Calculated properties

Q: What does r2SCAN+D4 give for As$_2$I$_4$·H$_2$O (P1, triclinic)?
A: The volume of the unit cell (9 atoms) is 278.0 Å³.

Task: estimate the r2SCAN+D4 result for CeHg$_3$Se$_2$F$_6$ (P$\bar{3}$m1, trigonal).
Answer: volume of the unit cell 265.6 Å³, number of formula units Z 1 and volume per atom 22.13 Å³

Task: estimate the DFT (r2SCAN) result for MgTiN$_2$ (P3m1, trigonal).
Answer: volume of the unit cell 43.57 Å³ and number of atoms in the cell 4

Task: estimate the DFT-PBEsol result for Pb$_2$ZrRuO$_6$ (R3m, rhombohedral).
Answer: volume of the unit cell (hexagonal axes) 395.2 Å³ and number of formula units Z 3

Q: What does r2SCAN+U give for Li$_2$MnTiO$_4$ (C2, monoclinic)?
A: The volume of the unit cell is 154.1 Å³, the number of atoms in the cell is 16 and the volume per atom is 9.630 Å³.

Task: estimate the DFT (r2SCAN) result for LiZn$_3$ (P6$_3$/mmc, hexagonal).
Answer: volume of the unit cell (Z = 2) 110.2 Å³

Q: What does DFT (r2SCAN) give for LaCo$_2$Ge$_2$ (I4/mmm, tetragonal)?
A: The volume of the unit cell (10 atoms) is 173.4 Å³.

Task: estimate the SCAN result for Cs$_2$ZnSn (Cmcm, orthorhombic).
Answer: volume of the unit cell (Z = 4) 699.6 Å³

Q: What does rigid-ion Morse (force field) give for Sr$_3$Zr$_2$SnO$_9$ (P4/mmm, tetragonal)?
A: The volume of the unit cell is 211.5 Å³ and the number of formula units Z is 1.

Q: What does DFT (r2SCAN) give for PbSnZnS3 (I4mm)?
A: The volume of the unit cell is 285.9 Å³ and the number of atoms in the cell is 12.

Q: What does r2SCAN+D3 give for distorted perovskite strontium hafnium sulfide?
A: The volume of the unit cell is 459.0 Å³, the number of formula units Z is 4 and the volume per atom is 22.95 Å³.

Task: estimate the DFT (LDA) result for B20 PdGa.
Answer: volume of the unit cell (Z = 4) 113.0 Å³ and volume per atom 14.13 Å³